With r2SCAN+rVV10 with HSE06 band edges, we obtain for HfS2 on WS2 a CBO (HfS2 − WS2) of -1.057 eV.

Calculations on PdSe2/ZrNI bilayer with r2SCAN+rVV10 with HSE06 band edges yield a CBO (PdSe2 − ZrNI) of 0.548 eV.

With r2SCAN+rVV10 with HSE06 band edges, we obtain for BiOI on In2Se3-tet a CBO (BiOI − In2Se3-tet) of -0.785 eV.